First-principles data

DFT (PBEsol) predicts that ScInN2 (space group P4/mmm) has a unit cell volume of 47.76 Å³ and a number of atoms in the cell of 4.

r2SCAN meta-GGA gives Ca3AgIn3Sn2 (space group P-62m) a unit cell volume of 235.8 Å³ and a number of atoms in the cell of 9.

r2SCAN meta-GGA gives Hf5Ti5Sn6 (space group Amm2) a unit cell volume of 645.1 Å³, a number of formula units Z of 2 and a volume per atom of 20.16 Å³.

r2SCAN+D3(BJ) gives C16H28N2S2Zn (space group C2) a unit cell volume (196 atoms) of 1813 Å³.

MACE-MPA-0 (machine-learned potential) predicts that Ba2MgIrO6 (space group Fm-3m) (remark: not the ground state) has a unit cell volume of 551.3 Å³, a number of atoms in the cell of 40 and a volume per atom of 13.78 Å³.

r2SCAN meta-GGA predicts that La5Ag4Sn (space group P4/mmm) has a unit cell volume (Z = 1) of 283.4 Å³.

DFT (PBE) predicts that YTiSi (space group P4/nmm) has a unit cell volume of 123.7 Å³ and a number of formula units Z of 2.

PET-OMat-S (machine-learned potential) gives barium iron tantalate (space group P4/mmm) (remark: not the ground state) a unit cell volume (Z = 1) of 138.8 Å³ and a volume per atom of 13.88 Å³.

DFT-LDA gives RhPt5 (space group C2/m) a unit cell volume (Z = 2) of 174.3 Å³.

HSE06 hybrid DFT predicts that HfW3Pd4Si4 (space group Pm) has a unit cell volume of 176.1 Å³ and a number of formula units Z of 1.

RPBE gives orthorhombic calcium metatantalate a unit cell volume of 473.0 Å³ and a number of atoms in the cell of 36.

r2SCAN meta-GGA gives Nb2NiGe (space group P21/m) a unit cell volume (8 atoms) of 124.2 Å³.

r2SCAN meta-GGA gives NaUN4 (space group R-3m) a unit cell volume (hexagonal axes) of 237.3 Å³ and a number of atoms in the cell of 18.

HISS predicts that Nb8Ag (space group I4/mmm) has a unit cell volume (18 atoms) of 321.2 Å³ and a volume per atom of 17.85 Å³.

mBEEF gives Rb2Li2MgZnSe4 (space group C222) a unit cell volume of 516.1 Å³ and a number of formula units Z of 2.

DFT (PBEsol) predicts that TiPt4Al3 (space group P4/mmm) has a unit cell volume (Z = 1) of 117.2 Å³ and a volume per atom of 14.65 Å³.